compound  space group  system  functional  phonon thermal conductivity in the a direction inside one 100 nm grain [W m⁻¹ K⁻¹]  lattice thermal conductivity κL of an individual 100 nm crystallite along the b axis [W m⁻¹ K⁻¹]  κL ∥ c (within one 100 nm grain) [W m⁻¹ K⁻¹]
BaMnIrO6  P312  600 K  r2SCAN+U  2.7  2.7  1.4